Crystal	Symmetry	System	Functional	Remark	Net moment [μB per atom]
chernovite (YAsO4)	-	-	r2SCAN+rVV10	-	0.0
Mn2NiRh9	P4/mmm	-	r2SCAN	-	0.2
Rb2(SH)I	P21/m	-	r2SCAN+rVV10	-	0.0
In2NpBr4Cl2	C2/m	-	r2SCAN+rVV10	-	0.3
Li2TlHgF8	I-4m2	-	r2SCAN	-	0.0
CsTl2CeF6	P2_1/c	-	r2SCAN+U	-	0.1
Mn4PuS8	R-3m	-	r2SCAN	-	1.5
TiTaO4	I4_1md	-	r2SCAN+U	-	0.0
wurtzite BeSe	P6_3mc	-	r2SCAN+rVV10	-	0.0
Li4Ba2InSb3	P-4m2	-	r2SCAN+rVV10	-	0.1
Mn11Ta4O21	P-3c1	-	r2SCAN+U	-	0.0
double perovskite Pb2FeMoO6	-	in the unit cell of Ba2FeMoO6	WC	-	0.4
BaMnSe2	P2_1/c	-	r2SCAN+rVV10	-	0.0
CsYbS2	P6_3/mmc	-	r2SCAN+rVV10	-	0.0
Ni4Pd13Sn3	Imma	-	r2SCAN	the magnetic order is undecided	0.2
Gd4N2SeS2	C2/m	-	r2SCAN	-	0.0
EuInAs	P4/nmm	-	r2SCAN+rVV10	-	0.0
TiGeSi	Cmcm	-	r2SCAN	-	0.0
GaAlSeS	P6_3mc	-	r2SCAN	-	0.0
Ac2TlIn	Fm-3m	-	r2SCAN	-	0.0
Ag2CuF6	P21/c	-	r2SCAN	-	0.0
Li2Ti2(PO4)3	Pbcn	-	r2SCAN+U	-	0.1
Cr3Rh13	Amm2	at p = 4 GPa	mBEEF	-	0.3
Cr2PdTe6	P-31m	at p = 8 GPa	PBEsol	-	0.5